Simulation summary

| crystal | space group | system | method | remark | result |
|---|---|---|---|---|---|
| SrCuUS4 | P21/m | - | DFT-r2SCAN | - | formation energy -1.56 eV/atom |
| TiRhCu4 | No. 216 | neutral vacant Ti site, vs. pure elements, 24 atoms/cell | SG4 | - | formation energy 3.90 eV |
| TiNbRu2 | P4/mmm | - | DFT-r2SCAN | - | lattice constant a 3.070 Å; lattice constant c 12.78 Å |
| AuInSn | No. 186 | - | DFT-PBEsol | - | lowest optical phonon at the zone centre (negative if imaginary) 33.73 cm⁻¹; resistivity from phonons at 300 K (in the basal plane) 17.50 μΩ cm; resistivity from phonons at 300 K (along c) 25.11 μΩ cm; electron-phonon coupling constant λ 0.814; electrons' mean free path at 300 K 5.537 nm |
| Pb5SnS6 | No. 12 | - | r²SCAN+rVV10 | - | volume 25.9 Å³/atom |
| PuSI | No. 59 | - | r²SCAN+rVV10 shifted to the HSE06 gap | - | refractive index at 589 nm (along a) 2.55; refractive index at 589 nm (along b) 2.78; refractive index at 589 nm (along c) 2.27 |
| Pb(001) on N-ended Ta2N(0001) (ε-Fe2N structure) | - | - | r²SCAN+rVV10 | - | work of separation 0.74 J/m²; work of adhesion (at most twice the metal's surface energy) 0.74 J/m²; spacing 2.16 Å |
| SnGe2SeTe2 | No. 8 | - | PET-OMat-S (machine-learned potential) | - | formation energy -0.21 eV/atom |
| BaAg3Sb2 | No. 12 | - | r²SCAN+rVV10 | - | colour CIELAB (L*) 73; colour CIELAB (a*) -1; colour CIELAB (b*) -2; colour CIELAB (C*) 3 |
| Be2Pb3S3Se2 | No. 166 | - | HISS | - | computed band gap 0.00 eV |
| ordered Sn0.5Si0.5O2 | No. 82 | - | DFT-r2SCAN | - | computed smallest direct gap 4.183 eV |
| Y2O2Te | No. 139 | vacant O site, at the chemical potential limit most favorable to the defect | r²SCAN with HSE06 band edges | further charges may be stable | formation energy with Fermi level in mid gap -0.40 eV |
| Ag4SbPS6 | No. 8 | (021)-oriented surface | DFT-r2SCAN | - | surface energy 0.26 J/m2 |
| Hf3WSe5Te3 | No. 156 | - | DFT (LDA) | doubtful: it includes the strain energy of another functional's geometry | formation energy -0.85 eV/atom |
| LaPt5Sb | No. 148 | - | DFT-r2SCAN | - | absorption of a small sphere in water (400 to 700 nm) 13 μm²/μm³; absorption of a small sphere in water (700 to 1350 nm) 3.6 μm²/μm³ |
| Ag2InBSe4 | I-4 | - | DFT-HSE06 | - | computed least direct gap 1.63 eV; computed band gap with spin-orbit coupling 1.50 eV |